Simulation summary

r²SCAN+rVV10 gives C₁₆H₁₂O₂ [No. 4] a ratio of bulk to shear moduli (K/G) of 2.38, a compressional wave velocity of 3.77 km s⁻¹, a vt of 1.96 km s⁻¹, a vm of 2.19 km s⁻¹, a ΘD of 309 K and a minimum lattice contribution to the thermal conductivity of 0.96 W/m-K.
r2SCAN gives HfLaB₄ [No. 191] a ⟨V_Bader⟩(La) of 19.2 Å³, a ⟨V_Bader⟩(Hf) of 11.3 Å³ and a ⟨V_Bader⟩(B) of 10.0 Å³.
r2SCAN predicts that Cu₄IrZr₅ [No. 123] has an electronic density of states at the Fermi level N(EF) of 0.62 per eV per atom.
r²SCAN+D3(BJ) predicts that a sheet of BiSb₅SeTe₈ [No. 8] (thickness 1 layer) has a cleavage energy Ecl of 0.3 J m-2.
MS0 predicts that Al₂Cu₂PtIrHf₂ [No. 115] has a DOS near EF (about ±0.4 eV) of 0.433 states/eV per atom.
Measurements on DyI3 (hexagonal, R-3) find a formation enthalpy of -607 kJ/mol. r²SCAN+rVV10 predicts that dysprosium(III) iodide [No. 12] has an enthalpy of formation of -1.6 eV atom⁻¹.
r2SCAN predicts that δ-ZrH2 [Fm-3m] has an unscreened free-electron (Drude) plasma energy of 3.25 eV, a position of the lowest plasmon resonance of 10.92 eV, a LSPR quality factor −ε′/ε″ (λ = 633 nm) of 0.09, a solar-weighted absorptance of an optically thick sample of 46 %, a visible light transmittance of a 10 nm film of 28 % and an interband ε2 averaged over 800–2500 nm of 29.
r2SCAN predicts that Pd6Ag2P [Fm-3m] has an electronic density of states at the Fermi level N(EF) of 0.35 per eV per atom.